First-principles data

Within DFT (PBE), cubic Co3Al3Si4 (No. 229) is found to have a unit cell volume of 532.0 Å³ and a number of formula units Z of 4.
orthorhombic HfNbN2 (No. 51) was studied in DFT (PBEsol), where its unit cell volume (Z = 2) equals 87.35 Å³ and its volume per atom equals 10.92 Å³.
monoclinic RbInP (No. 12) was studied in DFT (r2SCAN), where its cell volume V equals 349.6 Å³ and its number of formula units Z equals 4.
Within DFT (r2SCAN), cubic Co6NiIr (No. 225) is found to have a cell volume V (Z = 4) of 366.4 Å³.
Within r2SCAN+rVV10, rhombohedral KTaCl6 (No. 148) is found to have a unit cell volume (hexagonal axes, 24 atoms) of 682.1 Å³.
Within HSE06+D3, triclinic GaCl3 (No. 2) is found to have a unit cell volume of 246.5 Å³, a number of formula units Z of 2 and a volume per atom of 30.82 Å³.
cubic InMo4S8 (No. 216) was studied in DFT (r2SCAN), where its unit-cell volume (52 atoms) equals 981.8 Å³.
orthorhombic Mn2Sb2Al2O9 (No. 55) was studied in PBE+U, where its volume of the unit cell (30 atoms) equals 385.8 Å³.
BaSn (Cmcm) was studied in DFT (PBEsol), where its unit cell volume (8 atoms) equals 307.1 Å³.
Within DFT (PBEsol), triclinic Sb4In2Se7SCl2 (No. 1) is found to have a unit-cell volume (16 atoms) of 388.8 Å³ and a volume per atom of 24.30 Å³.
rock-salt TiN was studied in DFT (PBE), where its unit cell volume (Z = 4) equals 76.69 Å³ and its volume per atom equals 9.586 Å³.
orthorhombic Fe2O3 (No. 46) was studied in r2SCAN+U, where its cell volume V equals 879.2 Å³, its number of formula units Z equals 16 and its volume per atom equals 10.99 Å³.